First-principles data

| formula | symmetry | method | result |
|---|---|---|---|
| MgZn₂S₂Te | #156 | r²SCAN | unit cell volume (Z = 1) 140.9 Å³ |
| ordered Sn₁.₅Ge₀.₅C | #36 | GGA-PBE | unit cell volume 484.4 Å³; number of atoms in the cell 24 |
| tetragonal strontium hafnium oxide | - | GGA-PBEsol | unit cell volume (20 atoms) 268.7 Å³ |
| Hf₂TiRu₆Fe₃C₃ | #12 | PET-OMat-S (machine-learned potential) | unit-cell volume 377.5 Å³; number of atoms in the cell 30 |
| MgRu₂CoC (magnesium ruthenium cobalt carbide) | #123 | HSE | unit cell volume 59.81 Å³; number of formula units Z 1 |
| AgNiF₆ (silver nickel fluoride) | #2 | r2SCAN+U | cell volume V 96.08 Å³; number of atoms in the cell 8 |
| Mg₂Hf₂Pt₃ intermetallic | #8 | r²SCAN | cell volume (14 atoms) 258.9 Å³ |
| MgAl₂Si₁₀O₂₄ | #1 | r²SCAN | unit-cell volume 669.3 Å³; number of formula units Z 1 |
| Li₂SrP₂O₇ | #155 | r²SCAN | unit cell volume (hexagonal axes, Z = 3) 511.2 Å³; volume per atom 14.20 Å³ |
| VIr₅ intermetallic | #65 | HSE | volume of the conventional unit cell (12 atoms) 164.9 Å³; volume per atom 13.74 Å³ |
| InAl2NP2 | Imm2 | GGA-PBEsol | volume of the unit cell 218.1 Å³; number of formula units Z 2 |
| BeGeN₂ | #187 | DFT-LDA | unit cell volume 41.12 Å³; number of atoms in the cell 4 |
| LuZrTaO₆ (lutetium zirconium tantalum oxide) | #31 | r²SCAN | cell volume V (Z = 2) 208.3 Å³ |
| Au₂ScRuO₆ (gold scandium ruthenium oxide) | #10 | r²SCAN | conventional cell volume (10 atoms) 128.7 Å³ |
| CaSc2FeSe6 | R-3 | GGA-PBEsol | conventional cell volume (hexagonal axes, 30 atoms) 672.6 Å³; volume per atom 22.42 Å³ |
| RuSi (ruthenium monosilicide) | #14 | HSE12s | conventional cell volume (Z = 4) 101.0 Å³ |